r2SCAN+U predicts that Rb3UF8 (I4/mmm) has a computed minimum vertical gap between the valence and conduction bands of 1.72 eV and a computed energy gap including spin-orbit interaction of 1.41 eV.